Mg5ZnO6 (P-3m1) | DFT (r2SCAN) | unit cell volume (12 atoms) 112.4 Å³
B1 Mg1 (#166) | DFT (r2SCAN) | unit cell volume (hexagonal axes, Z = 6) 151.4 Å³